First-principles data

PET-MAD-S 1.6 (machine-learned potential) gives the beryllium cadmium sulfide Be3Cd5S8 (R3m) a unit cell volume (hexagonal axes, 48 atoms) of 1007 Å³ and a volume per atom of 20.99 Å³. GGA-PBEsol predicts that the barium gold palladium germanide BaAuPdGe2 (I-4m2) has a cell volume V (10 atoms) of 214.6 Å³. PET-OMat-S (machine-learned potential) gives CuAgZnSiSe2Te2 (C2) a unit cell volume of 417.9 Å³, a number of atoms in the cell of 16 and a volume per atom of 26.12 Å³. r²SCAN predicts that body-centered cubic elemental silver has a conventional cell volume of 34.82 Å³ and a number of atoms in the cell of 2. GGA-PBE predicts that Ni2Ga3 (P-3m1) has a volume of the conventional unit cell (5 atoms) of 70.79 Å³. BLYP predicts that intermetallic BaAuZnIn (R3m) has a unit-cell volume (hexagonal axes, 12 atoms) of 356.2 Å³ and a volume per atom of 29.68 Å³. rVV10 gives Rh3P3I4Cl2 (Cm) a cell volume of 598.7 Å³ and a number of atoms in the cell of 24. r²SCAN predicts that Hf3C2O (C2/m) has a unit cell volume of 295.4 Å³ and a number of formula units Z of 4.